First-principles data

We ran DFT-HSE06 on Be at the Al position next to Be at the Al position in aluminium nitride (AlN) (remark: the host may rearrange around Be_Al–Be_Al(+1)) and found that its transition level above valence band (+1/-1) is 0.89 eV and its transition level below conduction band (+1/-1) is 4.71 eV. When caesium chlorate (CsClO3) (space group R3m) is calculated with DFT-r2SCAN (remark: without LO-TO splitting), the highest zone-center phonon is 949 cm-1.